Computed values

Co₂Si(100) (Pnma) on top of ZrO₂(001) (P4₂/nmc) was studied in r²SCAN+rVV10 (remark: this method failed a lab check: work of separation), where its work of separation equals 2.02 J/m².

InSe(0001) (R3m) on top of GaGeTe(0001) (R-3m) was studied in r²SCAN+rVV10, where its work of separation equals 0.26 J/m², its shortest distance across equals 4.00 Å and its interface dipole equals 0.13 eV.

TiO₂(101) (anatase type) covered by Cu(111) was studied in r²SCAN+rVV10 (remark: this method failed a lab check: a work of adhesion's change between two substrates), where its work of separation equals 0.730 J/m², its work of adhesion (at most twice the metal's surface energy) equals 0.727 J/m² and its contact angle equals 127 degrees.

Within r²SCAN+rVV10, P21/m HfS3(001) on F-43m BeTe(110) is found to have a work of separation of 0.23 J/m², a shortest distance across of 3.56 Å and an interface dipole of 0.03 eV.

Within r²SCAN+rVV10, I41/a BaAu2O4(100) on P63mc ZnO(10-10) is found to have a work of separation of 1.42 J/m², a shortest distance across of 1.95 Å and an interface dipole of -0.181 eV.

LaBr₃(10-10) (P6₃/m) on top of Cs₂PtC₂(10-10) (P-3m1) was studied in r²SCAN+rVV10, where its work of separation equals 0.22 J/m², its shortest distance across equals 3.50 Å and its interface dipole equals 2.24 eV.

Within r²SCAN+rVV10, Fm-3m HfN(100) on R-3 BaSnF6(10-10) (remark: this method failed a lab check: work of separation) is found to have a work of separation of 1.86 J/m².

BaZnO₂(01-12) (P3₁21) on top of Cu₃TaTe₄(100) (P-43m) was studied in r²SCAN+rVV10, where its work of separation equals 0.92 J/m², its shortest distance across equals 1.90 Å and its interface dipole equals 0.12 eV.

Within r²SCAN+rVV10, Fm-3m NaF(100) on P4/nmm WO3(001) is found to have a work of separation of 0.139 J/m², a shortest distance across of 2.70 Å and an interface dipole of 0.132 eV.

Within r²SCAN+rVV10, Cu₃Al(001) (Pmmn) on top of Co(111) (Fm-3m) is found to have a work of separation of 3.79 J/m², a shortest distance across of 2.44 Å and a contact potential of -0.386 eV.

Within r²SCAN+rVV10, Ru(0001) (P6₃/mmc) on top of YPtSb(110) (F-43m) (remark: this method failed a lab check: work of separation) is found to have a work of separation of 3.04 J/m².

NiSb(10-11) (P6₃/mmc) on top of Sb₂Te(0001) (P-3m1) was studied in r²SCAN+rVV10, where its work of separation equals 1.25 J/m², its shortest distance across equals 2.42 Å and its contact potential equals 0.110 eV.

Within r²SCAN+rVV10, Li₃N(10-10) (P6/mmm) on top of GaAs(110) (F-43m) is found to have a work of separation of 1.27 J/m², a shortest distance across of 1.89 Å and an interface dipole of -1.69 eV.

Within r²SCAN+rVV10, YCu₅(10-10) (P6/mmm) on top of TaAs(103) (I4₁md) is found to have a work of separation of 2.42 J/m², a shortest distance across of 2.22 Å and a contact potential of -1.44 eV.

Im-3m Ta(110) on P63/mmc Ru(0001), fit 2 was studied in r²SCAN+rVV10, where its work of separation equals 5.84 J/m², its shortest distance across equals 2.49 Å and its contact potential equals -0.163 eV.

NiSi₂(111) (Fm-3m) on top of CaCl₂(010) (Pnnm) was studied in r²SCAN+rVV10 (remark: this method failed a lab check: work of separation), where its work of separation equals 0.255 J/m².

δ-MoN-type MoN(10−10) covered by Rh(111) was studied in r²SCAN+rVV10, where its work of separation equals 3.41 J/m², its work of adhesion (at most twice the metal's surface energy) equals 3.41 J/m², its contact angle equals 73.8 degrees and its spacing equals 1.66 Å.

Within r²SCAN+rVV10, P4/nmm BaHfN2(001) on F-43m ZnS(110) is found to have a work of separation of 0.33 J/m², a shortest distance across of 3.24 Å and an interface dipole of -1.20 eV.

Within r²SCAN+rVV10, aluminium diboride-type ScB₂(10−11) covered by Bi(0001) is found to have a work of separation of 1.00 J/m², a contact angle of 0 degrees and a spacing of 2.41 Å.

Within r²SCAN+rVV10, fluorite-type SrF₂(110) covered by TiN(001) (remark: this method failed a lab check: a work of adhesion's change between two substrates) is found to have a work of separation of 0.68 J/m², a work of adhesion (at most twice the metal's surface energy) of 0.68 J/m² and a contact angle of 128 degrees.

δ-MoN-type MoN(10−10) covered by Sn(100) was studied in r²SCAN+rVV10, where its work of separation equals 1.14 J/m², its work of adhesion (at most twice the metal's surface energy) equals 1.14 J/m², its contact angle equals 22 degrees and its spacing equals 2.12 Å.

Within r²SCAN+rVV10, Cu(100) (Fm-3m) on top of CdO(100) (Fm-3m) (remark: this method failed a lab check: work of separation) is found to have a work of separation of 1.51 J/m².

Ti(0001) (P6₃/mmc) on top of Si(111) (Fd-3m) was studied in r²SCAN+rVV10 (remark: this method failed a lab check: work of separation), where its work of separation equals 3.87 J/m².

Within r²SCAN+rVV10, NiGe(001) (Pnma) on top of Y₂C(10-14) (R-3m) is found to have a work of separation of 2.97 J/m², a shortest distance across of 1.92 Å and a contact potential of 1.73 eV.

Within r²SCAN+rVV10, Fm-3m Ag(111) on R-3m SnSb2Te4(0001) (remark: this method failed a lab check: work of separation) is found to have a work of separation of 0.814 J/m².

CeO₂(110) (Fm-3m) on top of SiS₂(010) (Ibam) was studied in r²SCAN+rVV10, where its work of separation equals 0.301 J/m², its shortest distance across equals 3.06 Å and its interface dipole equals -0.111 eV.

F-43m CdSe(110) on Pn-3m Cu2O(110), fit 2 was studied in r²SCAN+rVV10, where its work of separation equals 0.913 J/m², its shortest distance across equals 2.22 Å and its interface dipole equals 0.141 eV.

Cmcm ScGe(001) on Fm-3m Au(111) was studied in r²SCAN+rVV10, where its work of separation equals 2.20 J/m², its shortest distance across equals 2.60 Å and its contact potential equals -1.66 eV.

Within r²SCAN+rVV10, V₂AlC(0001) (P6₃/mmc) on top of AlInN₂(100) (Pmc2₁) [wurtzite (11-20)] (remark: this method failed a lab check: work of separation) is found to have a work of separation of 3.30 J/m².

Within r²SCAN+rVV10, Ti(10-11) (P6₃/mmc) on top of Rh₂P(100) (Fm-3m), coincidence cell 3 is found to have a work of separation of 6.21 J/m², a shortest distance across of 2.38 Å and a contact potential of -0.572 eV.

P63/mcm Hf5Si3(10-10) on F-43m ZnSe(110) was studied in r²SCAN+rVV10 (remark: this method failed a lab check: work of separation), where its work of separation equals 2.14 J/m².

Within r²SCAN+rVV10, Fm-3m GeTe(111) on P-3m1 SrMg2Sb2(0001) is found to have a work of separation of 0.59 J/m², a shortest distance across of 2.65 Å and an interface dipole of 0.57 eV.